Crystal, Symmetry, Functional, Result
GaAuSc2, Fm-3m, r2SCAN, Im ε_inter at ħω = 3 eV 12; Im ε_inter at ħω = 5 eV 8.8
CuSeS, Pmn21, r2SCAN, Im ε_inter at ħω = 3 eV 9.2; Im ε_inter at ħω = 5 eV 6.2
La3AsP2, I4/mmm, r²SCAN+rVV10, Im ε_inter at ħω = 0.5 eV 10; Im ε_inter at ħω = 0.75 eV 10; Im ε_inter at ħω = 1 eV 9.2; Im ε_inter at ħω = 1.25 eV 8.5; Im ε_inter at ħω = 1.5 eV 8.1; Im ε_inter at ħω = 2 eV 8.2
Y5Se2S5, C2/m, r2SCAN, Im ε_inter at ħω = 3 eV 0.97; Im ε_inter at ħω = 5 eV 8.3
BaPd2GeSb, P4/nmm, r2SCAN, Im ε_inter at ħω = 3 eV 5.0; Im ε_inter at ħω = 5 eV 6.5
Al2Au7Mg, I4/mmm, r2SCAN, Im ε_inter at ħω = 3 eV 5.6; Im ε_inter at ħω = 5 eV 3.9
ZrMoB3, Cmcm, r2SCAN, Im ε_inter at ħω = 3 eV 17; Im ε_inter at ħω = 5 eV 11
CoMg2BaH8, P-3m1, r2SCAN, Im ε_inter at ħω = 3 eV 0.46; Im ε_inter at ħω = 5 eV 2.0
SnAu3Sc4, R-3m, r2SCAN, Im ε_inter at ħω = 3 eV 13; Im ε_inter at ħω = 5 eV 9.7
AlAu4Y2Si3, P-4m2, r2SCAN, Im ε_inter at ħω = 3 eV 16; Im ε_inter at ħω = 5 eV 8.0
Au2NiLa2, C2/m, r2SCAN, Im ε_inter at ħω = 3 eV 9.2; Im ε_inter at ħω = 5 eV 5.4
BaN, C2/m, r²SCAN+rVV10, Im ε_inter at ħω = 3 eV 2.9; Im ε_inter at ħω = 5 eV 2.2